Q: What does DFT (r2SCAN) give for FeCrW (Imma)?
A: The unit-cell edge length a is 4.613 Å, the b-axis length is 4.846 Å, the cell parameter along the c axis is 6.593 Å, the density is 13.14 g/cm3 and the average distance from each atom to its closest neighbor is 2.455 Å.

Q: What does r2SCAN+D3(BJ) give for C4S6 (P21/c)?
A: The unit-cell edge length a is 7.546 Å, the b-axis length is 10.44 Å, the cell parameter along the c axis is 9.893 Å, the density is 2.138 g/cm3, the average distance from each atom to its closest neighbor is 1.603 Å and the cell angle beta (conventional cell) is 106.5 degrees.